Compound, Symmetry, System, Theory, Remark, Result
monoclinic Pt3RhTi4, "Pm, monoclinic", -, r2SCAN meta-GGA, -, mean Bader charge (Ti) 1.54 e; mean Bader charge (Rh) -1.27 e; mean Bader charge (Pt) -1.63 e
Tl2Ga2AlAs5, R3m, on the lattice of Tl2Ga2AlSb5, DFT (PBEsol), -, lowest optical phonon at the zone centre (negative if imaginary) 26.15 cm⁻¹
Heusler Zn2AuCu, "Fm-3m, cubic", -, r2SCAN meta-GGA, -, unscreened plasma energy of free electrons 9.39 eV; lowest plasmon 13.02 eV; plasmonic quality −ε1/ε2 at 633 nm 7.5; sunlight absorbed by an opaque piece 18 %; daylight through a 10 nm film 59 %; mean interband ε2 from 800 to 2500 nm 10
monoclinic WMnYNaO6, "P21, monoclinic", -, r²SCAN+U, -, mean Bader charge (Na) 0.89 e; mean Bader charge (Y) 2.26 e; mean Bader charge (Mn) 1.58 e; mean Bader charge (W) 3.16 e; mean Bader charge (O) -1.31 e
monoclinic FeNbSe2, "P21/c, monoclinic", "2D slab, 2-layer-thick film", PBEsol+DMFT, -, largest lasting moment of a d shell in the paramagnet 1.672 μB; largest instantaneous moment of a d shell 2.294 μB; mass enhancement of the quasiparticles 3.206
hexagonal AcCl3, "P63/m, hexagonal", "sulfur-for-chlorine substitution, growth conditions giving the lowest defect formation energy", r²SCAN+rVV10 with HSE06 band edges, -, formation energy with Fermi level at valence band top (charge +3) -2.22 eV; formation energy with Fermi level at valence band top (charge +2) -1.09 eV; formation energy with Fermi level at valence band top (charge +1) -0.32 eV; formation energy with Fermi level at valence band top (charge 0) 1.41 eV; formation energy with Fermi level at valence band top (charge -1) 3.96 eV
PdAgO2, Pmmm, -, MACE-MPA-0 (machine-learned potential), without LO-TO splitting, highest zone-center phonon frequency 471 cm⁻¹
monoclinic Bi2SnTi8, "C2/m, monoclinic", -, r2SCAN meta-GGA, -, states at Fermi level with spin-orbit coupling 0.56 per eV per atom
LiZrCoSn, F-43m, -, HSE06 hybrid DFT, -, computed band gap 1.51 eV
tetragonal Np2SrNa2O7, "I4/mmm, tetragonal", -, r2SCAN meta-GGA, -, volume 15.4 Å³ per atom
tetragonal Al5Pd4Ti, "P4/mmm, tetragonal", -, r2SCAN meta-GGA, -, mean Bader charge (Ti) 0.79 e; mean Bader charge (Pd) -1.84 e; mean Bader charge (Al) 1.32 e
hexagonal Nb2ZrN2 (10-11), "P63/mmc, hexagonal", -, DFT (PBEsol), -, surface energy 2.43 J/m²
monoclinic InMn2KCl8, "C2/m, monoclinic", -, r²SCAN+U+rVV10, -, energy above hull 77 meV/atom; density 2.89 g/cm³
Bi3TcO7, P21, -, r2SCAN meta-GGA, -, net magnetic moment 0.18 μB per atom
monoclinic Hf3ScSi4, "Pm, monoclinic", -, r2SCAN meta-GGA, -, mean Bader charge (Sc) 1.46 e; mean Bader charge (Hf) 1.35 e; mean Bader charge (Si) -1.37 e
ScRuPdSn, F-43m, -, r2SCAN meta-GGA, -, permittivity at 633 nm (ε1) 4.1; permittivity at 633 nm (ε2) 14